Simulation summary

Calculations on Sc₄RhPt₂Ga [No. 166] with r2SCAN yield a mean atomic volume of 17.8 Å³ per atom.